CsPtIO6 (space group P312) | r2SCAN | ab-plane hole mass: 11 m_0 | hole effective mass along [001]: 41 m_0
Fm-3m KI(100) on P4/nmm WO3(001) | r²SCAN+rVV10 | W_sep: 0.23 J/m² | shortest distance across the interface: 2.76 Å | interface dipole Δ: -0.91 eV
vanadium dioxide (space group P4_2nm), transition: Curie | r²SCAN disordered spins | mean-field TC from the disordered local moment (DLM) state: 872 K
KAgAl2Br8 (space group P-3) | r²SCAN+rVV10 | E(VB) − E(VB−1): 0.00 eV